Q: What does r2SCAN give for Sc$_{2}$MgRh$_{4}$Zn [R$\bar{3}$m]?
A: The Im ε$_{inter}$ at ħω = 0.5 eV is 30, the Im ε$_{inter}$ at ħω = 0.75 eV is 59, the Im ε$_{inter}$ at ħω = 1 eV is 21, the Im ε$_{inter}$ at ħω = 1.25 eV is 19, the Im ε$_{inter}$ at ħω = 1.5 eV is 22 and the Im ε$_{inter}$ at ħω = 2 eV is 13.

Q: What does r²SCAN+rVV10 give for Sc$_{4}$BiSbTe$_{2}$ [P2/m]?
A: The Im ε$_{inter}$ at ħω = 0.5 eV is 5.0, the Im ε$_{inter}$ at ħω = 0.75 eV is 3.9, the Im ε$_{inter}$ at ħω = 1 eV is 5.3, the Im ε$_{inter}$ at ħω = 1.25 eV is 7.4, the Im ε$_{inter}$ at ħω = 1.5 eV is 8.1 and the Im ε$_{inter}$ at ħω = 2 eV is 9.0.

Q: What does r2SCAN give for Sr$_{5}$Al$_{6}$ [P$\bar{6}$m2]?
A: The Im ε$_{inter}$ at ħω = 0.5 eV is 51, the Im ε$_{inter}$ at ħω = 0.75 eV is 34, the Im ε$_{inter}$ at ħω = 1 eV is 32, the Im ε$_{inter}$ at ħω = 1.25 eV is 23, the Im ε$_{inter}$ at ħω = 1.5 eV is 20 and the Im ε$_{inter}$ at ħω = 2 eV is 17.

Task: estimate the r2SCAN result for HfTa$_{4}$Mn$_{5}$ [P4/mmm].
Answer: Im ε$_{inter}$ at ħω = 0.5 eV 17, Im ε$_{inter}$ at ħω = 0.75 eV 13, Im ε$_{inter}$ at ħω = 1 eV 12, Im ε$_{inter}$ at ħω = 1.25 eV 13, Im ε$_{inter}$ at ħω = 1.5 eV 20 and Im ε$_{inter}$ at ħω = 2 eV 34

Task: estimate the r2SCAN result for Ca3Mg2Pd4 [C2/m].
Answer: Im ε$_{inter}$ at ħω = 3 eV 6.6 and Im ε$_{inter}$ at ħω = 5 eV 3.9

Task: estimate the r2SCAN result for NbMn$_{2}$Ga$_{5}$ [I4/mmm].
Answer: Im ε$_{inter}$ at ħω = 0.5 eV 36, Im ε$_{inter}$ at ħω = 0.75 eV 32, Im ε$_{inter}$ at ħω = 1 eV 27, Im ε$_{inter}$ at ħω = 1.25 eV 25, Im ε$_{inter}$ at ħω = 1.5 eV 27 and Im ε$_{inter}$ at ħω = 2 eV 24

Task: estimate the r2SCAN result for NdNi4Si [Cmmm].
Answer: Im ε$_{inter}$ at ħω = 3 eV 9.9 and Im ε$_{inter}$ at ħω = 5 eV 6.4

Q: What does r2SCAN give for Dy$_{3}$Tl$_{5}$ [Cmcm]?
A: The Im ε$_{inter}$ at ħω = 0.5 eV is 79, the Im ε$_{inter}$ at ħω = 0.75 eV is 51, the Im ε$_{inter}$ at ħω = 1 eV is 45, the Im ε$_{inter}$ at ħω = 1.25 eV is 36, the Im ε$_{inter}$ at ħω = 1.5 eV is 30 and the Im ε$_{inter}$ at ħω = 2 eV is 21.